DFT results

According to r²SCAN, La11Sr [No. 191] has an average QTAIM atomic volume of Sr of 27.0 Å^3 and an average QTAIM atomic volume of La of 40.0 Å^3.